optB86b-vdW gives rutile GeO2 (space group P42/mnm) (+1.5% biaxial strain in the (001) plane, other dimensions held) a strain energy of 5.216 meV atom⁻¹ and a mean in-plane stress (negative in compression) of 6.091 GPa.